Computed values

## BaCuTeO6 (P312)
DFT-HSE06 results
magnitude of the largest Cu magnetic moment within atomic spheres: 0.50 Bohr magnetons
magnitude of the largest O magnetic moment within atomic spheres: 0.22 Bohr magnetons

## FeCsCl₄ (Pnma)
DFT-HSE06 results
magnitude of the largest Fe magnetic moment within atomic spheres: 3.93 Bohr magnetons
magnitude of the largest Cl magnetic moment within atomic spheres: 0.14 Bohr magnetons

## Ba5V5O14 (P1)
DFT-HSE06 results
magnitude of the largest V magnetic moment within atomic spheres: 1.46 Bohr magnetons

## NiTlCs₂OF₅ (I4mm)
DFT-HSE06 results
magnitude of the largest Ni magnetic moment within atomic spheres: 1.73 Bohr magnetons